Computed values

* trigonal SrMn$_2$P$_2$ [P-3m1]: r2SCAN+rVV10 mass per unit volume 4.13 g/cc, cohesive energy per atom 4.17 eV atom⁻¹
* tetragonal LaMnSi$_3$ [I4mm]: r²SCAN mass per unit volume 5.10 g/cc, cohesive energy per atom 4.64 eV atom⁻¹, density of states at the Fermi level 0.581 per eV per atom
* orthorhombic Th$_2$VS$_5$ [Pbam]: r²SCAN mass per unit volume 6.80 g/cc, cohesive energy per atom 5.87 eV atom⁻¹
* CsCl-type LiAg [Pm-3m]: GGA-PBE mass per unit volume 5.95 g/cc, formation energy ΔE$_{cp}$ relative to the most competing phases -35 meV per atom, cohesive energy per atom 2.29 eV atom⁻¹, density of states at the Fermi level 0.29 per eV per atom [observed: density 5.99 g/cm³ (CsCl type)]
* orthorhombic strontium digallide [Imma]: GGA-PBEsol mass per unit volume 5.53 g/cc, density of states at the Fermi level 0.19 per eV per atom
* MgZrN2 [R-3m]: GGA-PBE mass per unit volume 5.13 g/cc, formation energy ΔE$_{cp}$ relative to the most competing phases 8 meV per atom, cohesive energy per atom 5.92 eV atom⁻¹
* CsSn [Cmcm]: GGA-PBEsol mass per unit volume 4.393 g/cc, mean NN distance 3.387 Å, unit cell dimension a 5.915 Å, length of lattice vector b 14.19 Å, unit cell dimension c 4.533 Å, average Cs-site bond length (15 nearest neighbors) 4.381 Å
* Ca2Mg3CdN4 [P3m1]: r2SCAN+rVV10 mass per unit volume 3.93 g/cc, formation energy ΔE$_{cp}$ relative to the most competing phases 68 meV per atom, cohesive energy per atom 3.85 eV atom⁻¹